{"compound": "wolframite-type ZnMoO4", "system": "neutral molybdenum vacancy, Mo-rich", "method": "r2SCAN", "change in net magnetic moment [μ_B]": 0.0}
{"compound": "VO2(M2)", "space_group": "#12", "system": "neutral vanadium vacancy, site 4i at 0.26 0 0.49, V-rich", "method": "r2SCAN+U", "change in net magnetic moment [μ_B]": -5}
{"compound": "Mg2AsN3", "space_group": "#36", "system": "neutral magnesium vacancy, Mg-rich", "method": "r2SCAN", "change in net magnetic moment [μ_B]": 0.0}
{"compound": "VWO4", "space_group": "#65", "system": "neutral vanadium vacancy, V-rich", "method": "r2SCAN+U", "change in net magnetic moment [μ_B]": -5}
{"compound": "Sr6YFe(BO3)6", "space_group": "R-3", "system": "neutral Sr vacancy, Sr-rich", "method": "r2SCAN+U", "change in net magnetic moment [μ_B]": -2}